formula & space group & method & remark & result & measured \\
\hline
CsBeP (cesium beryllium phosphide) & #12 & r2SCAN+rVV10 & - & energy above the hull (EAH) 0.0 meV per atom; E$_{coh}$ per atom 3.35 eV/atom; mass per unit volume 3.59 g/cm3 & - \\
TlBeF$_{3}$ (thallium beryllium fluoride) & #62 & r²SCAN & - & energy above the hull (EAH) 0.0 meV per atom; E$_{coh}$ per atom 4.62 eV/atom; mass per unit volume 5.80 g/cm3; formation energy with SOC -2.872 eV/atom & - \\
Na$_{2}$PmYTe$_{4}$ (sodium promethium yttrium telluride) & #10 & r2SCAN+rVV10 & 4f levels left out & energy above the hull (EAH) 2 meV per atom; mass per unit volume 5.16 g/cm3; formation energy with SOC -1.564 eV/atom & - \\
LaCe3Ti4O12 & Pm & r2SCAN+U & - & energy above the hull (EAH) 3 meV per atom; mass per unit volume 6.26 g/cm3 & - \\
MnSc2S4 & Fd-3m & r²SCAN & - & energy above the hull (EAH) 0.0 meV per atom; E$_{coh}$ per atom 5.20 eV/atom; mass per unit volume 3.04 g/cm3 & density 3.03 g/cm³ (spinel) \\
C$_{6}$H$_{2}$Cl$_{3}$I & #14 & r2SCAN+rVV10 & - & energy above the hull (EAH) 237 meV per atom; E$_{coh}$ per atom 4.71 eV/atom; mass per unit volume 2.53 g/cm3; formation energy with SOC -0.014 eV/atom & - \\
Ge(oP32) & - & r²SCAN & - & energy above the hull (EAH) 67 meV per atom; E$_{coh}$ per atom 3.81 eV/atom; mass per unit volume 5.13 g/cm3 & Ge (Fd-3m): cohesive energy 374.5 kJ/mol (heat of sublimation); Ge (phase not stated): density 5.33 g/cm³ (77 K) \\
SrIr$_{4}$Ga$_{2}$Ge$_{4}$ (strontium iridium gallium germanide) & #121 & r²SCAN & - & energy above the hull (EAH) 0.0 meV per atom; E$_{coh}$ per atom 5.24 eV/atom; mass per unit volume 10.7 g/cm3; formation energy with SOC -0.544 eV/atom & - \\
InCrVCl$_{6}$ (indium chromium vanadium chloride) & #149 & r2SCAN+U+rVV10 & - & energy above the hull (EAH) 43 meV per atom; mass per unit volume 3.04 g/cm3 & - \\
Y2O2(CO3) & C2/c & r²SCAN & - & energy above the hull (EAH) 0.0 meV per atom; E$_{coh}$ per atom 6.85 eV/atom; mass per unit volume 4.62 g/cm3 & - \\
Sr$_{3}$USc$_{2}$P$_{6}$ (strontium uranium scandium phosphide) & #12 & r²SCAN & - & energy above the hull (EAH) 55 meV per atom; E$_{coh}$ per atom 4.65 eV/atom; mass per unit volume 4.49 g/cm3; formation energy with SOC -1.401 eV/atom & - \\
URb$_2$S$_3$ & C2/m, monoclinic & r2SCAN+rVV10 & - & energy above the hull (EAH) 5 meV per atom; E$_{coh}$ per atom 4.52 eV/atom; mass per unit volume 4.73 g/cm3; formation energy with SOC -1.702 eV/atom & - \\